crystal; symmetry; system; functional; mean surface energy [J/m²]; mean tensile surface stress averaged over directions [N/m]
titanium tin carbide (Ti3SnC); Cmcm; (021) slab, terminated by Ti over Sn and, on the other side, terminated by Ti over C and Ti; r²SCAN; 2.02; 1.4
Ta-Nb-Mo compound TaNb4Mo5; P4/mmm; (100) slab, terminated by TaNb4 over 5 Mo and, on the other side, terminated by 5 Mo over TaNb4; r²SCAN; 3.35; 2.0
lanthanum aluminum germanide (LaAlGe); I4_1md; (001) slab, terminated by half a layer of La over Ge and, on the other side, terminated by half a layer of La over Al; r²SCAN; 1.26; 1.0
ErRh3Si2; Imma; (011) surface, ending in Er over 2 Rh and, on the other side, ending in Si over Si and 4 Rh; r²SCAN; 2.10; 1.5